DFT results

According to HSE06, B at the Si position paired with a H interstitial defect (B_{Si}–Hᵢ) in beta-trisilicon tetranitride has an Eb for p-type limit, EF = Ev (positive = bound) of 0.39 eV, an Eb for EF = Ev + Eg/2 (positive = bound) of 1.20 eV, an Eb for n-type limit, EF = Ec (positive = bound) of -0.38 eV and an Eb for neutral defects (positive = bound) of 4.35 eV.

According to r2SCAN with HSE06 band edges, a Pd-on-Ca antisite defect (PdCa) in CaPdP₂O₇ (space group Imma) (remark: further charges may be stable) has an emission linewidth at 300 K for hole capture by the -1 charge state of 0.39 eV.